DFT results

trigonal ordered Hf0.5Zr0.5S2 (P-3m1)
functional: HSE06+D3(BJ)
theoretical energy band gap: 1.63 eV

tetragonal Zn2RuSc2 (I4/mmm), (110) surface plane, slab thickness = 9.1 Å
functional: DFT-HSE06
theoretical energy band gap: 0.00 eV